First-principles data

We ran optB88-vdW on AuPtZn$_{2}$Ba [I4mm, No. 107] and found that its density of states within about 0.2 eV of the Fermi level is 0.420 states/eV per atom.